Calculations on Hf2TiAg (space group P4/mmm) with DFT (r2SCAN) yield a formation energy relative to the convex hull of 62 meV per atom, a cohesive energy of 5.09 eV per atom, a DOS at EF of 0.79 per eV per atom, a γ_bare of 7.48 mJ/(mol K²), a D_calc of 10.9 g/cm3 and a formation energy per atom including spin-orbit coupling of -0.017 eV per atom.

Calculations on cubic Ba2MnZrO6 (space group Fm-3m, #225) with r2SCAN+U yield a vib. entropy (50 K) of 12 J/(mol K), a vib. entropy (100 K) of 50 J/(mol K), a vib. entropy (200 K) of 137 J/(mol K), a vib. entropy (298 K) of 211 J/(mol K), a vib. entropy (600 K) of 366 J/(mol K) and a vib. entropy (1000 K) of 488 J/(mol K).

With DFT-PBEsol, we obtain for AlB (space group R-3m) a lowest zone-center optical phonon frequency (negative if imaginary) of 174.8 cm-1, a coefficient of linear expansion at room temperature averaged over the three principal axes of 11.15 ppm/K, a linear thermal expansion coefficient perpendicular to the c axis at room temperature of 7.548 ppm/K, an αc at room temperature of 18.36 ppm/K, a Grüneisen γ(300 K) of 1.661 and a Cp(300 K) of 36.70 J/(mol K).

Calculations on orthorhombic BaSi6 (space group Cmcm, #63) with DFT (r2SCAN) yield a formation energy relative to the convex hull of 104 meV per atom, a cohesive energy of 4.38 eV per atom, a DOS at EF of 0.34 per eV per atom, a γ_bare of 5.60 mJ/(mol K²) and a D_calc of 3.62 g/cm3.

With PBEsol+DMFT, we obtain for monoclinic TaV5 (space group C2/m, #12) a Sommerfeld coefficient of 35.358 mJ/(mol K²).

With DFT (r2SCAN), we obtain for rhombohedral MgAg4Al2 (space group R-3m, #166) a formation energy relative to the convex hull of 73 meV per atom, a cohesive energy of 2.95 eV per atom, a DOS at EF of 0.26 per eV per atom, a γ_bare of 4.27 mJ/(mol K²) and a D_calc of 6.85 g/cm3.

With DFT (r2SCAN), we obtain for A15 V3Pd a coefficient of linear expansion at room temperature averaged over the three principal axes of 7.256 ppm/K, a Grüneisen γ(300 K) of 1.595, a Cp(300 K) of 96.92 J/(mol K) and an entropy (298.15 K) of 117.28 J/(mol K).

Calculations on cubic TmRh3B (space group Pm-3m, #221) with DFT (r2SCAN) yield a formation energy relative to the convex hull of 0.0 meV per atom, a DOS at EF of 0.62 per eV per atom, a γ_bare of 7.30 mJ/(mol K²), a D_calc of 11.39 g/cm3 and a total magnetization excluding 4f moments of 0.46 μB per formula unit.

Calculations on tetragonal Ag2MnAlSe4 (space group I-4, #82) with r2SCAN+rVV10 yield a vib. entropy (50 K) of 64.0 J/(mol K), a vib. entropy (100 K) of 139.2 J/(mol K), a vib. entropy (200 K) of 248.8 J/(mol K), a vib. entropy (298 K) of 322.4 J/(mol K), a vib. entropy (600 K) of 456.8 J/(mol K) and a vib. entropy (1000 K) of 558.4 J/(mol K).

With DFT (r2SCAN), we obtain for monoclinic Y4Nb2Sn3C3 (space group C2/c, #15) a formation energy relative to the convex hull of 82 meV per atom, a cohesive energy of 5.82 eV per atom, a DOS at EF of 0.38 per eV per atom, a γ_bare of 10.8 mJ/(mol K²), a D_calc of 6.59 g/cm3 and a formation energy per atom including spin-orbit coupling of -0.661 eV per atom.

Calculations on WP3O9 (space group Cc) with r2SCAN+U yield a CV,m at 50 K of 36 J/(mol K), a CV,m at 100 K of 84 J/(mol K), a CV,m at 200 K of 156 J/(mol K), a CV,m at 298 K of 203 J/(mol K), a CV,m at 600 K of 273 J/(mol K) and a CV,m at 1000 K of 303 J/(mol K).

Calculations on orthorhombic Mo3Rh5 (space group Cmmm, #65) with DFT (r2SCAN) yield a formation energy relative to the convex hull of 71 meV per atom, a cohesive energy of 5.68 eV per atom, a DOS at EF of 0.77 per eV per atom, a γ_bare of 14.48 mJ/(mol K²) and a D_calc of 11.66 g/cm3.

With DFT (r2SCAN), we obtain for tetragonal FeNi4Pt4 (space group I4/mmm, #139) a formation energy relative to the convex hull of 0.0 meV per atom, a cohesive energy of 5.31 eV per atom, a DOS at EF of 0.56 per eV per atom, a γ_bare of 11.79 mJ/(mol K²), a D_calc of 15.22 g/cm3 and a formation energy per atom including spin-orbit coupling of -0.189 eV per atom.

With DFT-PBEsol, we obtain for trigonal GaAlAsN (space group P3m1, #156) a lowest zone-center optical phonon frequency (negative if imaginary) of 83.53 cm-1, a coefficient of linear expansion at room temperature averaged over the three principal axes of 7.720 ppm/K, a linear thermal expansion coefficient perpendicular to the c axis at room temperature of 9.925 ppm/K, an αc at room temperature of 3.311 ppm/K, a Grüneisen γ(300 K) of 1.034 and a Cp(300 K) of 84.88 J/(mol K).

With PBEsol+DMFT, we obtain for tetragonal MgSc2Ni (space group P4/mmm, #123) a Sommerfeld coefficient of 7.888 mJ/(mol K²).

Calculations on monoclinic ScBi3Ru2O9 (space group C2/m, #12) (under 15 GPa pressure) with PBEsol+DMFT yield a Sommerfeld coefficient of 41.25 mJ/(mol K²).

Calculations on monoclinic RaCr5Se8 (space group C2/m, #12) with DFT (r2SCAN) yield a formation energy relative to the convex hull of 3 meV per atom, a cohesive energy of 3.82 eV per atom, a DOS at EF of 0.33 per eV per atom, a γ_bare of 10.8 mJ/(mol K²), a D_calc of 6.03 g/cm3 and a formation energy per atom including spin-orbit coupling of -1.027 eV per atom.

With DFT (r2SCAN), we obtain for trigonal BiNb6Te8 (space group P-3, #147) a formation energy relative to the convex hull of 80 meV per atom, a cohesive energy of 4.38 eV per atom, a DOS at EF of 0.43 per eV per atom, a γ_bare of 15.0 mJ/(mol K²), a D_calc of 8.07 g/cm3 and a formation energy per atom including spin-orbit coupling of -0.457 eV per atom.

With DFT (r2SCAN), we obtain for orthorhombic GaCr3N2 (space group Cmcm, #63) a formation energy relative to the convex hull of 22 meV per atom, a cohesive energy of 4.41 eV per atom, a DOS at EF of 0.33 per eV per atom, a γ_bare of 4.68 mJ/(mol K²) and a D_calc of 6.52 g/cm3.

With r2SCAN+rVV10, we obtain for Y6AsP2Te3 (space group C2/m) a formation energy relative to the convex hull of 15 meV per atom, a cohesive energy of 5.45 eV per atom, a DOS at EF of 0.38 per eV per atom, a γ_bare of 10.7 mJ/(mol K²), a D_calc of 5.60 g/cm3 and a formation energy per atom including spin-orbit coupling of -1.801 eV per atom.

With PBEsol+DMFT, we obtain for the (0 1 0) facet of orthorhombic Mo2Co3Si4 (space group Imm2, #44) (11.6 Å thick film) a Sommerfeld coefficient of 9.036 mJ/(mol K²).

With DFT (r2SCAN), we obtain for rhombohedral Sc4Rh2ZnGa (space group R-3m, #166) a formation energy relative to the convex hull of 53 meV per atom, a cohesive energy of 4.68 eV per atom, a DOS at EF of 0.46 per eV per atom, a γ_bare of 8.64 mJ/(mol K²) and a D_calc of 6.16 g/cm3.

With DFT (r2SCAN), we obtain for Ca2LaAu6 (space group P6/mmm) a formation energy relative to the convex hull of 19 meV per atom, a cohesive energy of 3.97 eV per atom, a DOS at EF of 0.52 per eV per atom, a γ_bare of 10.89 mJ/(mol K²), a D_calc of 11.08 g/cm3 and a formation energy per atom including spin-orbit coupling of -0.788 eV per atom.

Calculations on Sr4HfZr3O12 (space group P-1) with DFT (r2SCAN) yield a vib. entropy (50 K) of 32 J/(mol K), a vib. entropy (100 K) of 126 J/(mol K), a vib. entropy (200 K) of 314 J/(mol K), a vib. entropy (298 K) of 464 J/(mol K), a vib. entropy (600 K) of 776 J/(mol K) and a vib. entropy (1000 K) of 1022 J/(mol K).